DFT results

Co2ClF5 (C2, no. 5) by r2SCAN+U -> volume of the unit cell 218.9 Å³, number of formula units Z 2
scheelite SrWO4 (I41/a) by HSE06 -> volume of the unit cell 356.2 Å³, number of atoms in the cell 24, volume per atom 14.84 Å³
gallium phosphide by r²SCAN -> volume of the unit cell 162.1 Å³, number of formula units Z 4
InAl3As4 (Pmm2) by r²SCAN -> volume of the unit cell 193.1 Å³, number of formula units Z 1
MoOBr4 (P1) by rVV10 -> volume of the unit cell (Z = 1) 155.6 Å³
TlAsTe2 (P2_1, no. 4) by r²SCAN -> volume of the unit cell (8 atoms) 268.9 Å³, volume per atom 33.61 Å³
VNbTa2O10 (Pm, no. 6) by r²SCAN -> volume of the unit cell (Z = 1) 187.9 Å³, volume per atom 13.42 Å³
CaZn2 (P6/mmm) by PBE -> volume of the unit cell (3 atoms) 65.82 Å³